r²SCAN predicts that hexagonal InYLa in No. 194 has a magnetization of 0.13 T and a spin polarization at the Fermi level of 51 %.
r²SCAN predicts that Ni3VSe4 in P-43m has a magnetization of 0.21 T and a spin polarization at the Fermi level of -64 %.